Calculated properties

We ran r2SCAN on SrFrF3 (Pm-3m) and found that its static dielectric constant is 15.